Compound & Space group & System & Method & Remark & Result \\
\hline
monoclinic OSb2Te2 & C2/m, monoclinic & electrons in the conduction band & HSE06 + SOC & - & Seebeck coefficient at 300 K (doping 1e+18 per cm³) -506 μV/K; Seebeck coefficient at 300 K (doping 1e+19 per cm³) -311 μV/K; Seebeck coefficient at 300 K (doping 1e+20 per cm³) -126 μV/K; Seebeck coefficient at 300 K (doping 1e+21 per cm³) -11 μV/K \\
orthorhombic BiInS3 & Pnma, orthorhombic & electrons in the conduction band & HSE06 + SOC & - & Seebeck coefficient at 300 K (doping 1e+18 per cm³) -426 μV/K; Seebeck coefficient at 300 K (doping 1e+19 per cm³) -234 μV/K; Seebeck coefficient at 300 K (doping 1e+20 per cm³) -84 μV/K; Seebeck coefficient at 300 K (doping 1e+21 per cm³) -18 μV/K \\
pyroxene-type BiGaO3 & - & electrons in the conduction band & HSE06 + SOC & - & Seebeck coefficient at 300 K (doping 1e+18 per cm³) -370 μV/K; Seebeck coefficient at 300 K (doping 1e+19 per cm³) -183 μV/K; Seebeck coefficient at 300 K (doping 1e+20 per cm³) -54 μV/K \\
SrLaAgSeS2 & Cmcm & holes & r2SCAN + SOC & - & Seebeck coefficient at 300 K (doping 1e+18 per cm³) 562 μV/K; Seebeck coefficient at 300 K (doping 1e+19 per cm³) 368 μV/K; Seebeck coefficient at 300 K (doping 1e+20 per cm³) 196 μV/K; Seebeck coefficient at 300 K (doping 1e+21 per cm³) 69 μV/K \\
rhombohedral GeSb2Se4 & R3m, rhombohedral & electrons in the conduction band & r2SCAN + SOC & The undoped crystal's own electrons and holes change the coefficient by 10 μV/K or more up to 10¹⁹ per cm³ at 300 K, up to 10²⁰ at 600 K and up to 10²⁰ at 900 K, and the second set's often at heavier doping and lower temperature too. Those values, of which some even have their sign reversed, hang on the gap, and on giving electrons and holes the same relaxation time. r2SCAN usually makes a gap too narrow. HSE06 gives these bands a gap of 0.08 eV & Seebeck coefficient at 300 K (doping 1e+18 per cm³) 10 μV/K; Seebeck coefficient at 300 K (doping 1e+19 per cm³) -86 μV/K; Seebeck coefficient at 300 K (doping 1e+20 per cm³) -74 μV/K; Seebeck coefficient at 300 K (doping 1e+21 per cm³) -35 μV/K \\
Sc(NH3)Br3 & P-1 & electrons & r2SCAN + SOC & The electrons are so heavy that they may hop rather than move in bands, which the calculation assumes & Seebeck coefficient at 300 K (doping 1e+18 per cm³) -697 μV/K; Seebeck coefficient at 300 K (doping 1e+19 per cm³) -499 μV/K; Seebeck coefficient at 300 K (doping 1e+20 per cm³) -301 μV/K; Seebeck coefficient at 300 K (doping 1e+21 per cm³) -109 μV/K \\
MgIn2O4 & P4122 & electrons & HSE06 + SOC & - & Seebeck coefficient at 300 K (doping 1e+18 per cm³) -323 μV/K; Seebeck coefficient at 300 K (doping 1e+19 per cm³) -143 μV/K; Seebeck coefficient at 300 K (doping 1e+20 per cm³) -39 μV/K \\
Bi4Te3S3 & R3m & electrons & r2SCAN + SOC & The undoped crystal's own electrons and holes change the coefficient by 10 μV/K or more up to 10¹⁹ per cm³ at 300 K, up to 10²⁰ at 600 K and up to 10²⁰ at 900 K, and the second set's often at heavier doping and lower temperature too. Those values, of which some even have their sign reversed, hang on the gap, and on giving electrons and holes the same relaxation time. r2SCAN usually makes a gap too narrow. HSE06 gives these bands a gap of 0.03 eV & Seebeck coefficient at 300 K (doping 1e+19 per cm³) -80 μV/K; Seebeck coefficient at 300 K (doping 1e+20 per cm³) -50 μV/K \\
rhombohedral Cd2SeTe & R3m, rhombohedral & hole transport & HSE06 + SOC & - & Seebeck coefficient at 300 K (doping 1e+18 per cm³) 382 μV/K; Seebeck coefficient at 300 K (doping 1e+19 per cm³) 199 μV/K; Seebeck coefficient at 300 K (doping 1e+20 per cm³) 77 μV/K; Seebeck coefficient at 300 K (doping 1e+21 per cm³) 25 μV/K \\
orthorhombic LaO9Sb3 & Cmcm, orthorhombic & electrons in the conduction band & HSE06 + SOC & - & Seebeck coefficient at 300 K (doping 1e+18 per cm³) -364 μV/K; Seebeck coefficient at 300 K (doping 1e+19 per cm³) -177 μV/K; Seebeck coefficient at 300 K (doping 1e+20 per cm³) -52 μV/K \\
tetragonal double perovskite strontium zinc tungstate & - & electrons in the conduction band & r2SCAN + SOC & - & Seebeck coefficient at 300 K (doping 1e+18 per cm³) -697 μV/K; Seebeck coefficient at 300 K (doping 1e+19 per cm³) -499 μV/K; Seebeck coefficient at 300 K (doping 1e+20 per cm³) -305 μV/K; Seebeck coefficient at 300 K (doping 1e+21 per cm³) -137 μV/K \\
tetragonal InPPt5 & P4/mmm, tetragonal & electrons in the conduction band & r2SCAN + SOC & The undoped crystal's own electrons and holes change the coefficient by 10 μV/K or more up to 10²¹ per cm³ at 300 K, up to 10²¹ at 600 K and up to 10²¹ at 900 K, and the second set's often at heavier doping and lower temperature too. Those values hang on the overlap, and on giving electrons and holes the same relaxation time. r2SCAN can close a real gap. HSE06 gives these bands no gap & Seebeck coefficient at 300 K (doping 1e+18 per cm³) 0 μV/K; Seebeck coefficient at 300 K (doping 1e+19 per cm³) 0 μV/K; Seebeck coefficient at 300 K (doping 1e+20 per cm³) -1 μV/K; Seebeck coefficient at 300 K (doping 1e+21 per cm³) -5 μV/K \\
triclinic As2CaO7Sr & P-1, triclinic & hole transport & HSE06 + SOC & The holes are so heavy that they may hop rather than move in bands, which the calculation assumes & Seebeck coefficient at 300 K (doping 1e+18 per cm³) 764 μV/K; Seebeck coefficient at 300 K (doping 1e+19 per cm³) 566 μV/K; Seebeck coefficient at 300 K (doping 1e+20 per cm³) 367 μV/K; Seebeck coefficient at 300 K (doping 1e+21 per cm³) 164 μV/K \\
rhombohedral sodium hexafluoroarsenate & - & electrons in the conduction band & HSE06 + SOC & - & Seebeck coefficient at 300 K (doping 1e+18 per cm³) -476 μV/K; Seebeck coefficient at 300 K (doping 1e+19 per cm³) -281 μV/K; Seebeck coefficient at 300 K (doping 1e+20 per cm³) -111 μV/K; Seebeck coefficient at 300 K (doping 1e+21 per cm³) -27 μV/K \\
Ba4Zn3F14 & P-62m & holes & r2SCAN + SOC & The holes are so heavy that they may hop rather than move in bands, which the calculation assumes & Seebeck coefficient at 300 K (doping 1e+18 per cm³) 895 μV/K; Seebeck coefficient at 300 K (doping 1e+19 per cm³) 697 μV/K; Seebeck coefficient at 300 K (doping 1e+20 per cm³) 499 μV/K; Seebeck coefficient at 300 K (doping 1e+21 per cm³) 302 μV/K \\
BeP2 & C2/c & holes & r2SCAN + SOC & The undoped crystal's own electrons and holes change the coefficient by 10 μV/K or more up to 10¹⁸ per cm³ at 900 K, and the second set's often at heavier doping and lower temperature too. Those values hang on the gap, and on giving electrons and holes the same relaxation time. r2SCAN usually makes a gap too narrow. HSE06 gives these bands a gap of 1.53 eV & Seebeck coefficient at 300 K (doping 1e+18 per cm³) 476 μV/K; Seebeck coefficient at 300 K (doping 1e+19 per cm³) 283 μV/K; Seebeck coefficient at 300 K (doping 1e+20 per cm³) 122 μV/K; Seebeck coefficient at 300 K (doping 1e+21 per cm³) 43 μV/K \\
trigonal N8O6P6Sr3 & P-3, trigonal & hole transport & r2SCAN + SOC & - & Seebeck coefficient at 300 K (doping 1e+18 per cm³) 612 μV/K; Seebeck coefficient at 300 K (doping 1e+19 per cm³) 413 μV/K; Seebeck coefficient at 300 K (doping 1e+20 per cm³) 216 μV/K; Seebeck coefficient at 300 K (doping 1e+21 per cm³) 46 μV/K \\
rhombohedral Bi2ITe & R-3m, rhombohedral & electrons in the conduction band & HSE06 + SOC & - & Seebeck coefficient at 300 K (doping 1e+20 per cm³) -33 μV/K; Seebeck coefficient at 300 K (doping 1e+21 per cm³) -20 μV/K \\
6H-zinc sulfide & P63mc, hexagonal & hole transport & r2SCAN + SOC & - & Seebeck coefficient at 300 K (doping 1e+19 per cm³) 361 μV/K; Seebeck coefficient at 300 K (doping 1e+20 per cm³) 180 μV/K; Seebeck coefficient at 300 K (doping 1e+21 per cm³) 62 μV/K \\
cubic magnesium peroxide & Pa-3, cubic & hole transport & HSE06 + SOC & - & Seebeck coefficient at 300 K (doping 1e+18 per cm³) 764 μV/K; Seebeck coefficient at 300 K (doping 1e+19 per cm³) 566 μV/K; Seebeck coefficient at 300 K (doping 1e+20 per cm³) 368 μV/K; Seebeck coefficient at 300 K (doping 1e+21 per cm³) 178 μV/K \\
Cs2LiY(BH4)6 & Fm-3 & holes & r2SCAN + SOC & - & Seebeck coefficient at 300 K (doping 1e+18 per cm³) 682 μV/K; Seebeck coefficient at 300 K (doping 1e+19 per cm³) 484 μV/K; Seebeck coefficient at 300 K (doping 1e+20 per cm³) 289 μV/K; Seebeck coefficient at 300 K (doping 1e+21 per cm³) 117 μV/K \\
orthorhombic GeRuTi & Ima2, orthorhombic & hole transport & HSE06 + SOC & - & Seebeck coefficient at 300 K (doping 1e+18 per cm³) 5 μV/K; Seebeck coefficient at 300 K (doping 1e+19 per cm³) 5 μV/K; Seebeck coefficient at 300 K (doping 1e+20 per cm³) 6 μV/K; Seebeck coefficient at 300 K (doping 1e+21 per cm³) 6 μV/K \\
trigonal potassium hexafluorotitanate & P-3m1, trigonal & electrons in the conduction band & r2SCAN + SOC & The electrons are so heavy that they may hop rather than move in bands, which the calculation assumes & Seebeck coefficient at 300 K (doping 1e+18 per cm³) -884 μV/K; Seebeck coefficient at 300 K (doping 1e+19 per cm³) -686 μV/K; Seebeck coefficient at 300 K (doping 1e+20 per cm³) -487 μV/K; Seebeck coefficient at 300 K (doping 1e+21 per cm³) -290 μV/K \\
orthorhombic AgAlSeTe & I212121, orthorhombic & electrons in the conduction band & r2SCAN + SOC & - & Seebeck coefficient at 300 K (doping 1e+18 per cm³) -267 μV/K; Seebeck coefficient at 300 K (doping 1e+19 per cm³) -103 μV/K; Seebeck coefficient at 300 K (doping 1e+20 per cm³) -29 μV/K \\